In5N2As2Sb (space group R3m)
functional: r2SCAN
lowest Γ-point phonon frequency excluding acoustic modes (imaginary reported as negative): 25.51 cm⁻¹